GGA-PBE gives Hf5ZrC2N4 (Cmmm, No. 65) a cell volume V of 289.0 Å³ and a number of formula units Z of 2. DFT-LDA gives PbSnSTe (P2/m) a unit-cell volume of 218.7 Å³ and a number of formula units Z of 2.